Computed values

monoclinic Lu2GaAlS5O [Cm, no. 8] by MACE-MPA-0 (machine-learned potential) -> unit cell volume 398.2 Å³, number of atoms in the cell 20, volume per atom 19.91 Å³
rhombohedral Cd2Zn3Se5 [R3m, no. 160] by DFT-HSE06 -> unit cell volume (hexagonal axes) 762.4 Å³, number of atoms in the cell 30
orthorhombic LiMo2O4 [Imma, no. 74] by r2SCAN+U+rVV10 -> unit cell volume 328.2 Å³, number of formula units Z 4
hexagonal BaHgO2 [P63/mmc, no. 194] by HSEsol -> unit cell volume (Z = 2) 178.6 Å³
orthorhombic Mn5Co3 [Cmmm, no. 65] by DFT-r2SCAN -> unit cell volume (16 atoms) 196.0 Å³
tetragonal MnB2O4 [I422, no. 97] by r2SCAN+U -> unit cell volume (Z = 2) 122.5 Å³
InGa2As3 [P3m1] by DFT-PBEsol -> unit cell volume 294.6 Å³, number of atoms in the cell 12, volume per atom 24.55 Å³
SrIrO4 [C2/c] by DFT-r2SCAN -> unit cell volume (Z = 4) 358.1 Å³
rhombohedral PdAu2In4 [R-3m, no. 166] by TM -> unit cell volume (hexagonal axes) 458.6 Å³, number of formula units Z 3
CdO [P63mc] by r2SCAN+SOC -> unit cell volume 326.0 Å³, number of formula units Z 10
monoclinic Mg2Ge2AsP3 [C2, no. 5] by SevenNet-0 (machine-learned potential) -> unit cell volume (16 atoms) 372.6 Å³, volume per atom 23.29 Å³
rhombohedral Pd3BH [R-3c, no. 167] by DFT-r2SCAN -> unit cell volume (hexagonal axes) 340.8 Å³, number of formula units Z 6
monoclinic V3Co7 [C2/m, no. 12] by DFT-r2SCAN -> unit cell volume 219.2 Å³, number of atoms in the cell 20
orthorhombic YAl [Cmcm, no. 63] by DFT-r2SCAN -> unit cell volume (Z = 4) 204.6 Å³
BaCo2Bi2O8 [R-3] by PBE+U -> unit cell volume (hexagonal axes, Z = 3) 617.8 Å³
Zr3Co4Zn [R-3m] by DFT-r2SCAN -> unit cell volume (hexagonal axes) 362.7 Å³, number of formula units Z 3
orthorhombic Sr2MgSb2 [Cmc21, no. 36] by r2SCAN+rVV10 -> unit cell volume 674.8 Å³, number of atoms in the cell 20, volume per atom 33.74 Å³
monoclinic NiCuAl2 [Cm, no. 8] by DFT-r2SCAN -> unit cell volume 99.56 Å³, number of atoms in the cell 8, volume per atom 12.45 Å³
NbMoN [P4/nmm] by DFT-PBEsol -> unit cell volume 72.91 Å³, number of atoms in the cell 6
monoclinic CdIn4Sb4Se [Cm, no. 8] by optPBE-vdW -> unit cell volume 715.5 Å³, number of formula units Z 2, volume per atom 35.78 Å³
trigonal Hf3SnS8 [P-3m1, no. 164] by r2SCAN+D3(BJ) -> unit cell volume 272.0 Å³, number of atoms in the cell 12
rock-salt cadmium telluride by PET-MAD-S 1.6 (machine-learned potential) -> unit cell volume (Z = 4) 225.8 Å³
triclinic Cu2CdSiSeS3 [P1, no. 1] by SevenNet-l3i5 (machine-learned potential) -> unit cell volume (8 atoms) 164.0 Å³, volume per atom 20.50 Å³
triclinic Sn2Ta2O3F8 [P-1, no. 2] by r2SCAN+rVV10 -> unit cell volume (15 atoms) 222.3 Å³